When La4SnAsS2 [P2/m] is calculated with r2SCAN+rVV10, the unscreened intraband plasma energy is 3.02 eV, the minimum Drude plasma frequency over polarization directions is 2.95 eV, the lowest-energy plasmon is 11.64 eV, the solar absorptance αs (opaque) is 65 %, the daylight transmittance of a 10 nm film is 49 % and the width of the photon-energy range with hyperbolic dispersion is 0.00 eV.